First-principles data

r²SCAN with HSE06 band edges gives a Vac_Te center in Cu2Al2TeSe3 (C2) a (2+/0) defect level above the top of the valence band of 0.65 eV, a (2+/0) defect level below the bottom of the conduction band of 1.44 eV, a (0/−) defect level above the top of the valence band of 1.27 eV, a (0/−) defect level below the bottom of the conduction band of 0.82 eV, a (−/2−) defect level above the top of the valence band of 1.88 eV and a (−/2−) defect level below the bottom of the conduction band of 0.21 eV.